Zn$_2$CuCdSe$_4$ (I$\bar{4}$2m) | PET-OMat-S (machine-learned potential) | bulk modulus: 54 GPa